DFT results

* WO2 (P63/mmc, no. 194): r2SCAN+U density 9.95 g/cm³ [lab value: WO2 (P21/c): density 11.05 g/cm³]